Calculated properties

As hopping between interstitial positions in BN (boron nitride) [No. 216] (zinc-blende, -1 charge state) was studied in r2SCAN, where its energy barrier for three-dimensional migration equals 6.71 eV.

Experiment gives InAs (F-43m) a formation enthalpy of -58.6 kJ/mol (298 K). zincblende indium(III) arsenide was studied in SCAN, where its formation energy equals -0.33 eV per atom.

The (100) surface of Li2CdSiS4 [I-4] (14.0 Å film) was studied in PBEsol, where its CBM depth below vacuum equals 2.99 eV.

Ba3ReN4H [No. 140] was studied in r2SCAN, where its density equals 6.60 g/cm^3, its decomposition energy (negative if stable) equals -102 meV per atom and its cohesive energy per atom equals 4.88 eV per atom.